Simulation summary

monoclinic C12H10MnN4O10 [C2/c] by r2SCAN+rVV10 → B0 27 GPa
HfMoSi [Pnma] by r²SCAN → B0 197 GPa
triclinic PtSi4P4 [P1] by r²SCAN → B0 107 GPa
rhombohedral Ba3MgPtO6 [R-3c] by r²SCAN → B0 109 GPa